DFT results

With r²SCAN+rVV10, we obtain for CsNH₄O (space group P2₁/c, monoclinic) an electron DOS mass mde of 0.42 m0, a conduction-band effective DOS at 300 K of 6.7e+18 cm⁻³, an energy separation between the two lowest conduction bands of 0.22 eV, an effective mass (holes) of 18 m0, a valence band DOS mass of 15 m0 and an effective density of states at the valence band edge at 300 K of 1.4e+21 cm⁻³.

With r²SCAN+rVV10, we obtain for KTe₂F₉ (space group P1̄, triclinic) a volume per atom of 15.3 Å³ per atom.

Calculations on AlZnON (space group Pca2₁, orthorhombic) (at a temperature of 300 K) with r2SCAN yield a lattice thermal conductivity along the a axis within a single 100 nm grain of 12 W/m·K, a κL along b in a single 100 nm grain of 4.6 W/m·K and a single-grain lattice thermal conductivity κl (c axis, 100 nm grain) of 16 W/m·K.

With r2SCAN, we obtain for a (010) slab of Ga₃Pd₇ (space group C2/m, monoclinic) (Ga3Pd7-terminated, with Ga3Pd7 beneath) a work function φ of 4.60 eV.

Calculations on ScZr2N3 (space group Immm) with r2SCAN yield an elastic constant C11 of 468 GPa, an elastic constant C12 of 113 GPa, an elastic constant C13 of 156 GPa, an elastic constant C22 of 524 GPa, an elastic constant C23 of 116 GPa and an elastic constant C33 of 467 GPa.

With HSE06, we obtain for ZrFeLi₄O₆ (space group C2, monoclinic) a calculated band gap of 1.59 eV.

Calculations on Mo₂La₂Te₅ (space group Pmma, orthorhombic) with r²SCAN+rVV10 yield a total magnetic moment per atom of 0.00 μB per atom.

Calculations on NaSb₂ (space group C2/m, monoclinic) with r²SCAN+rVV10 yield a volume per atom of 30.5 Å³ per atom.

With r2SCAN, we obtain for Ba2Ga5Ge3 (space group P-4m2) an average QTAIM atomic volume of Ba of 26.2 Å³, an average QTAIM atomic volume of Ga of 21.4 Å³ and an average QTAIM atomic volume of Ge of 23.3 Å³.

Calculations on Cr₂AgTbO₈ (space group I4̄m2, tetragonal) with r²SCAN shifted to the HSE06 gap yield a long-wavelength limit of the optical refractive index n∞ of 2.28, an ion-clamped dielectric constant of 5.22, a refractive index n (λ = 589 nm) of 2.45, a zero-frequency electronic birefringence Δn(0) of 0.104, a birefringence Δn at 589 nm of 0.119 and a direct absorption edge (α = 1 μm⁻¹) of 2.81 eV.

Calculations on AlGa₂In₃P₆ (space group Pm, monoclinic) (at 3 gigapascals) with r2SCAN yield a distance from indium to the furthest atom in its first coordination sphere of 2.539 angstrom and a change in cell volume of -3.576 %.

Calculations on Y8PtGa2 (space group C2/m) with r2SCAN yield an electric field gradient Vzz at Ga of 3.90 ×10²¹ V/m², an asymmetry parameter η of the Ga EFG tensor of 0.20, a magnitude of e²qQ/h at the Ga site of 16.1 MHz and a highest zero-field quadrupole resonance frequency of the Ga nuclei of 8.12 MHz.